Computed values

According to DFT-PBEsol, Co1 Pd1 Pt1 V1 (space group I-4m2) (remark: doubtful) has a unit cell volume of 104.8 Å³ and a number of formula units Z of 2. According to PET-OMAD-S (machine-learned potential), Mo1 Si2 Zr2 (space group P4/mbm) has a unit cell volume (10 atoms) of 167.0 Å³. According to DFT-r2SCAN, Cd1 P2 Rb2 Sr1 (space group P-4m2) has a cell volume (Z = 1) of 189.8 Å³. According to DFT-r2SCAN, Al16 Co3 Sc4 (space group P4/mmm) has a unit cell volume (23 atoms) of 371.7 Å³. According to EAM (force field), Fe1 Zr5 (space group C2/m) has a conventional cell volume (Z = 2) of 246.0 Å³. At the DFT-r2SCAN level, Ta6W5Ir (space group C2/m) shows a volume of the conventional unit cell of 398.6 Å³ and a number of formula units Z of 2. According to DFT-PBE, C2 Ge3 Si11 (space group Cm) has a unit cell volume of 588.8 Å³, a number of formula units Z of 2 and a volume per atom of 18.40 Å³. According to CHGNet 0.3.0 (machine-learned potential), half-Heusler ScNiBi (space group F-43m) has a cell volume of 246.0 Å³ and a number of formula units Z of 4. According to PET-OMat-S (machine-learned potential), N4 Ru2 V1 W1 (space group P3m1) has a unit cell volume (8 atoms) of 78.85 Å³ and a volume per atom of 9.856 Å³. At the DFT-r2SCAN level, Ca1 S4 Zn3 (space group I-42m) shows a conventional cell volume of 352.5 Å³, a number of atoms in the cell of 16 and a volume per atom of 22.03 Å³. At the MACE-MPA-0 (machine-learned potential) level, H1 Na1 Te1 (space group P21/m) (remark: doubtful: it relaxed to a cell whose proportions differ from the given one's by over 8%) shows a volume of the conventional unit cell (6 atoms) of 155.3 Å³ and a volume per atom of 25.89 Å³. At the DFT-r2SCAN level, Co1 Ga3 La1 (space group I4mm) shows a volume of the conventional unit cell (10 atoms) of 189.7 Å³. According to DFT-PBEsol, Te1 Zn1 (space group P6422) has a unit cell volume of 150.9 Å³ and a number of formula units Z of 3. According to r²SCAN+rVV10, Ni1 Se2 (space group P-3m1) has a cell volume (3 atoms) of 54.30 Å³. According to DFT-r2SCAN, Au2SnSb (space group R-3m) has a volume of the conventional unit cell (hexagonal axes) of 276.9 Å³, a number of atoms in the cell of 12 and a volume per atom of 23.07 Å³. At the DFT-PBE level, Ir1 Mn6 Pd1 (space group P-6m2) shows a unit cell volume of 94.23 Å³ and a number of formula units Z of 1. At the DFT-r2SCAN level, Y4RhIr3 (space group P4/mmm) shows a unit cell volume (Z = 1) of 159.6 Å³ and a volume per atom of 19.95 Å³. At the PET-OMAD-S (machine-learned potential) level, Hf1 Si4 Ti2 V1 (space group Pmmm) shows a conventional cell volume of 116.8 Å³ and a number of atoms in the cell of 8. At the DFT-PBEsol level, Al1 Co5 Pt1 W1 (space group Amm2) shows a conventional cell volume (Z = 2) of 187.5 Å³ and a volume per atom of 11.72 Å³. According to DFT-HSE06, Au5 Ba1 (space group P6/mmm) has a cell volume (6 atoms) of 134.3 Å³ and a volume per atom of 22.38 Å³. According to DFT-PBE, inverse perovskite Lu3InN has a unit cell volume of 102.6 Å³, a number of formula units Z of 1 and a volume per atom of 20.51 Å³. According to DFT-PBEsol, Al3 Rh1 Ta2 (space group P63/mmc) has a cell volume (Z = 2) of 180.8 Å³. According to DFT-r2SCAN, Mg1 N2 Si1 (space group P3m1) has a volume of the conventional unit cell (4 atoms) of 43.23 Å³. At the MACE-MPA-0 (machine-learned potential) level, Hf1 O8 Sn3 (space group R-3) shows a unit cell volume (hexagonal axes) of 414.4 Å³ and a number of atoms in the cell of 36. At the PW91+SOC level, fluorite-type AuIn2 shows a unit cell volume (Z = 4) of 297.9 Å³ and a volume per atom of 24.82 Å³. At the DFT-PBEsol level, Pb5 S1 Se4 (space group I4/m) shows a cell volume V of 555.1 Å³ and a number of formula units Z of 2. According to PET-MAD-S 1.6 (machine-learned potential), Br6 Li1 Rb2 Rh1 (space group P-3m1) has a unit cell volume (10 atoms) of 299.5 Å³. At the SevenNet-0 (machine-learned potential) level, Pb2 S3 Se1 Sn2 (space group R-3m) shows a unit cell volume (hexagonal axes) of 642.5 Å³ and a number of formula units Z of 3. According to DFT-PBEsol, O6 S1 Te1 (space group R-3) has a unit-cell volume (hexagonal axes) of 230.1 Å³ and a number of formula units Z of 3. According to PET-OMat-S (machine-learned potential), Hg4 Se1 Sn1 Te4 (space group Imm2) has a conventional cell volume of 748.4 Å³ and a number of atoms in the cell of 20. At the PET-OMAD-S (machine-learned potential) level, H2 K1 Li1 S2 (space group P-4m2) shows a cell volume of 117.0 Å³ and a number of atoms in the cell of 6. According to DFT-r2SCAN, WMo7 (space group Cmmm) has a unit-cell volume (16 atoms) of 250.7 Å³ and a volume per atom of 15.67 Å³.